With HISS, we obtain for an AgPdY2(110) slab [P4/mmm] (film 9.9 angstroms in thickness) (remark: doubtful: it includes the strain energy of another functional's geometry) a surface formation energy of 1.01 J/m². With r2SCAN meta-GGA, we obtain for Au4ScY3 [P4/mmm] a L* of 68, a colour parameter a* of 7, a yellowness (b*) of 11 and a C* value in CIELAB color space of 13.